TiNbSi4 (space group C2/m) was studied in PBEsol, where its conventional cell volume equals 343.3 Å³ and its number of atoms in the cell equals 24.